DFT results

Na3AgF3Br (Pm-3m)
functional: PBEsol
cell volume V: 135.8 Å³
number of formula units Z: 1
volume per atom: 16.98 Å³